Computed values

formula & space group & functional & result \\
\hline
C$_{18}$H$_{24}$CuN$_6$O$_6$ & No. 2 & r2SCAN+rVV10 & spontaneous magnetization 0.024 T \\
RhPd$_4$Pt$_5$ & No. 123 & r2SCAN meta-GGA & spontaneous magnetization 0.28 T; spin polarisation at the Fermi level -8 % \\
Sc$_5$CoRu$_4$ & No. 123 & r2SCAN meta-GGA & spontaneous magnetization 0.031 T; spin polarisation at the Fermi level -2 % \\
Mg15Co & P-6m2 & r2SCAN meta-GGA & spontaneous magnetization 0.053 T; spin polarisation at the Fermi level -7 % \\
Tl$_2$Cu$_2$CrSe$_4$ & No. 12 & r2SCAN meta-GGA & spontaneous magnetization 0.16 T; spin polarisation at the Fermi level 12 % \\
Tl$_3$NpI$_8$ & No. 21 & r2SCAN+U & spontaneous magnetization 0.061 T; spin polarisation at the Fermi level 0.0 % \\
CsRb$_2$MoCl$_8$ & No. 10 & r2SCAN+U+rVV10 & spontaneous magnetization 0.067 T; spin polarisation at the Fermi level -2 % \\
RbK2CeBr6 & P21/c & r2SCAN+U & spontaneous magnetization 0.030 T \\
vanadium dioxide (VO$_2$) & No. 12 & r2SCAN+U & spontaneous magnetization 0.35 T \\
Ba$_2$NpS$_6$ & No. 137 & r2SCAN+rVV10 & spontaneous magnetization 0.15 T \\
NaAm2S3 & Immm & r2SCAN meta-GGA & spontaneous magnetization 1.05 T; spin polarisation at the Fermi level 100 % \\
BaAgSn & No. 194 & r2SCAN meta-GGA & spontaneous magnetization 0.029 T; spin polarisation at the Fermi level -60 % \\
KNiFe$_2$Cl$_8$ & No. 12 & r2SCAN+U+rVV10 & spontaneous magnetization 0.27 T; spin polarisation at the Fermi level -100 % \\